Calculated properties

Formula  Symmetry  Theory  Result
perovskite CdVO3  Pnma  r2SCAN+U  volume of the conventional unit cell (20 atoms) 213.4 Å³
Ba<sub>2</sub>ClCsS<sub>4</sub>Sn  P2<sub>1</sub>/c  AM05  unit-cell volume 1116 Å³; number of atoms in the cell 36; volume per atom 31.01 Å³
BaBeTe<sub>2</sub>  P3m1  DFT-LDA  cell volume V 135.3 Å³; number of formula units Z 1
Si3BC3P  P3m1  r²SCAN  unit cell volume (8 atoms) 86.24 Å³
Al2In2AsSb3  Cmm2  PET-OMAD-S+D3(BJ) (machine-learned potential)  unit cell volume 464.8 Å³; number of formula units Z 2
AgInSn  Pmc2<sub>1</sub>  PET-OMat-S (machine-learned potential)  unit cell volume (Z = 2) 145.1 Å³
alpha-cristobalite SiO2  P41212  MACE-MPA-0 (machine-learned potential)  unit cell volume (Z = 4) 186.1 Å³; volume per atom 15.51 Å³
GeSbSe<sub>3</sub>  R-3  PBEsol+D3(BJ)  unit-cell volume (hexagonal axes) 729.2 Å³; number of atoms in the cell 30
Bi<sub>2</sub>DyIO<sub>4</sub>  P4/mmm  GGA-PBE  volume of the conventional unit cell (8 atoms) 152.3 Å³
Ca<sub>2</sub>LaO<sub>6</sub>Ta  R-3  GGA-PBEsol  volume of the conventional unit cell (hexagonal axes, Z = 3) 427.3 Å³; volume per atom 14.24 Å³
AsTa  I4<sub>1</sub>md  PET-OMat-S (machine-learned potential)  unit cell volume 141.1 Å³; number of formula units Z 4
H<sub>2</sub>Mg<sub>3</sub>O<sub>10</sub>S<sub>2</sub>  P4<sub>3</sub>2<sub>1</sub>2  r²SCAN  cell volume 718.1 Å³; number of formula units Z 4